Calculated properties

## hexagonal C3 Si2 Ti1 [P6<sub>3</sub>mc, #186]
DFT (PBEsol) results
lowest ω<sub>opt</sub>(Γ) (< 0 if imaginary): 49.45 1/cm
mean electronic dielectric constant ε<sub>∞</sub>: 11.40
orientation-averaged phonon thermal conductivity at 300 K: 118.3 W/mK
phonon thermal conductivity perpendicular to the c-axis at 300 K: 152.5 W/mK
c-axis lattice thermal conductivity at 300 K: 49.86 W/mK
lattice thermal conductivity (κ<sub>xx</sub> + κ<sub>yy</sub> + κ<sub>zz</sub>)/3 at 300 K with one isotope per element: 133.0 W/mK

## orthorhombic BaY<sub>2</sub>O<sub>4</sub> (barium yttrium oxide) [Pnma, #62]
r2SCAN meta-GGA results
rate of change of the band gap with pressure: 4.2 meV/GPa
calculated band-gap deformation potential dE_g/d ln V: -0.52 eV
calculated V(∂E<sub>g</sub>^dir/∂V): -0.52 eV
bulk modulus (K): 124 GPa

## tetragonal Ca2 Cu4 Ga3 Mg1 [P-4m2, #115]
r2SCAN+SOC results
V/N: 18.1 A^3/atom

## tetragonal Mo1 Pd4 [I4/m, #87]
r2SCAN meta-GGA results
L* (CIELAB colour): 88
redness (a*): -2
colour coordinate b*: 2
CIE 1976 a,b chroma: 3

## WFeP8 [P-31c]
r2SCAN meta-GGA results
interband ε<sub>2</sub> at 0.5 eV: 16
interband ε<sub>2</sub> at 0.75 eV: 16
interband ε<sub>2</sub> at 1 eV: 9.7
interband ε<sub>2</sub> at 1.25 eV: 10
interband ε<sub>2</sub> at 1.5 eV: 17
interband ε<sub>2</sub> at 2 eV: 15

## monoclinic Bi1 N1 Sr2 Zn1 [P2<sub>1</sub>/m, #11], at T = 300 K
r2SCAN+rVV10 results
median heat-carrier MFP: 35 nm
median group speed of heat-conducting phonon modes: 2.0 km s⁻¹
median phonon scattering time for heat-carrying modes: 16 ps

## AlGaP (12.5% Al)–In<sub>0.25</sub>Al<sub>0.375</sub>Ga<sub>0.375</sub>P heterointerface, strained to GaP (001)
HSE06 + SOC results
barrier height for electrons going from Al<sub>0.125</sub>Ga<sub>0.875</sub>P to In<sub>0.25</sub>Al<sub>0.375</sub>Ga<sub>0.375</sub>P: -0.234 eV
barrier height for holes going from Al<sub>0.125</sub>Ga<sub>0.875</sub>P to In<sub>0.25</sub>Al<sub>0.375</sub>Ga<sub>0.375</sub>P: 0.015 eV
calculated energy gap of Al<sub>0.125</sub>Ga<sub>0.875</sub>P: 2.230 eV
calculated energy gap of In<sub>0.25</sub>Al<sub>0.375</sub>Ga<sub>0.375</sub>P: 2.011 eV

## rhombohedral Ca4 O6 Ru1 (21-31) surface [R-3c, #167]
r2SCAN meta-GGA results
E<sub>surf</sub>: 1.26 J m-2

## monoclinic K<sub>2</sub>HfF<sub>6</sub> (potassium fluorohafnate) [C2/c, #15], holes
HSE06 + SOC results
remark: The holes are so heavy that they may hop rather than move in bands, which the calculation assumes
Seebeck coefficient at 300 K and a carrier concentration of 1e+18 cm⁻³: 797 μV/K
Seebeck coefficient at 300 K and a carrier concentration of 1e+19 cm⁻³: 598 μV/K
Seebeck coefficient at 300 K and a carrier concentration of 1e+20 cm⁻³: 400 μV/K
Seebeck coefficient at 300 K and a carrier concentration of 1e+21 cm⁻³: 200 μV/K

## tetragonal Ag1 Au1 La6 [I4/mmm, #139]
r2SCAN meta-GGA results
remark: metallic, and in good metals electrons carry most of the heat
bulk-to-shear modulus ratio: 1.89
longitudinal wave velocity: 3.01 km s⁻¹
v<sub>t</sub>: 1.67 km s⁻¹
Debye-averaged speed of sound: 1.86 km s⁻¹
Debye temperature (Θ<sub>D</sub>): 173 K
minimum phonon thermal conductivity: 0.34 W/mK

## tetragonal Ba1 Pt4 Si4 [I4/m, #87]
r2SCAN meta-GGA results
density of states at the Fermi level with spin-orbit coupling: 0.22 per eV per atom

## Mg2NF [I41/amd]
r2SCAN meta-GGA results
phonon free energy at 50 K: 66 meV/atom
phonon free energy at 100 K: 65 meV/atom
phonon free energy at 200 K: 58 meV/atom
phonon free energy at 298 K: 44 meV/atom
phonon free energy at 600 K: -36 meV/atom
phonon free energy at 1000 K: -199 meV/atom

## trigonal F6 In2 Ti1 [P-3m1, #164]
r2SCAN+U results
remark: has imaginary modes; without LO-TO splitting
highest phonon wavenumber at q = 0 (without LO–TO splitting): 579 1/cm

## trigonal Hf6 N1 [P-31m, #162]
r2SCAN meta-GGA results
Hf 5d PDOS at E<sub>F</sub> (states/eV/Hf atom): 0.69
N 2p PDOS at E<sub>F</sub> (states/eV/N atom): 0.066

## trigonal Ge1 Si4 Sn1 [P3m1, #156]
DFT (PBEsol) results
lowest ω<sub>opt</sub>(Γ) (< 0 if imaginary): 57.44 1/cm
orientation-averaged phonon thermal conductivity at 300 K: 39.78 W/mK
phonon thermal conductivity perpendicular to the c-axis at 300 K: 45.19 W/mK
c-axis lattice thermal conductivity at 300 K: 28.95 W/mK
lattice thermal conductivity (κ<sub>xx</sub> + κ<sub>yy</sub> + κ<sub>zz</sub>)/3 at 300 K with one isotope per element: 45.91 W/mK

## orthorhombic Fe1 La4 Sb2 Se10 [Pbcm, #57]
r2SCAN+rVV10 results
m*<sub>h</sub>,∥c: 0.91 m_0
b-axis hole mass m<sub>h</sub>,b: 11 m_0